First-principles data

compound & symmetry & method & formation energy [eV/atom] \\
\hline
Ca3Pd7Ge4 & C2/m & r²SCAN & -0.7 \\
monoclinic CuHgTlTe₃ & Cm & MACE-MPA-0 (machine-learned potential) & -0.2 \\